Computed values

TaNb2B6 [P6/mmm] | r2SCAN+rVV10 | magnetic moment per atom 0.00 μB per atom
In2Ga2BAs5 [Cm, #8] | MACE-MPA-0 (machine-learned potential) | θD^el 263.4 K